First-principles data

compound, space group, functional, remark, bulk modulus divided by modulus of rigidity, P-wave velocity VP [km/s], transverse sound velocity [km/s], mean sound speed [km/s], θ_Debye [K], minimal lattice thermal conductivity (k_min) [W/(m·K)]
monoclinic Li4AlSbO6, C2, r2SCAN, -, 1.47, 7.16, 4.28, 4.73, 681, 2.0
monoclinic Ca2Pt6P (calcium platinum phosphide), C2/m, r2SCAN, "metallic, and in good metals electrons carry most of the heat", 3.16, 4.09, 1.93, 2.17, 249, 0.66
monoclinic Ca3P2F, C2/c, r2SCAN, -, 1.82, 5.61, 3.16, 3.51, 372, 0.84
hexagonal Mg2V3O8 (magnesium vanadium oxide), P6_3mc, r2SCAN+U, -, 2.20, 7.83, 4.17, 4.66, 632, 1.9
cubic Zn3N2 (zinc nitride), Ia-3, r2SCAN, -, 2.32, 6.07, 3.18, 3.55, 469, 1.4
orthorhombic Fe2OF3, Imma, r2SCAN+U, -, 2.83, 6.65, 3.26, 3.66, 481, 1.4
tetragonal Y4RhAg3 intermetallic, P4/mmm, r2SCAN, "metallic, and in good metals electrons carry most of the heat", 2.78, 4.09, 2.02, 2.26, 238, 0.56
cubic Hf3ZrCN3, Pm-3m, r2SCAN, "metallic, and in good metals electrons carry most of the heat", 1.46, 6.60, 3.95, 4.37, 570, 1.5
orthorhombic Zr5Ga2Sb2 (zirconium gallium antimonide), Cmce, r2SCAN, "metallic, and in good metals electrons carry most of the heat", 2.77, 4.78, 2.36, 2.65, 283, 0.68
UCo4B, P6/mmm, r2SCAN, "metallic, and in good metals electrons carry most of the heat", 2.21, 5.08, 2.70, 3.02, 393, 1.1
tetragonal Cr2Ni9Al intermetallic, P4/mmm, r2SCAN, "metallic, and in good metals electrons carry most of the heat", 1.90, 6.29, 3.50, 3.89, 522, 1.5
hexagonal ScZrPt4Ga2 intermetallic, P-6m2, r2SCAN, "metallic, and in good metals electrons carry most of the heat", 3.04, 4.47, 2.13, 2.40, 277, 0.73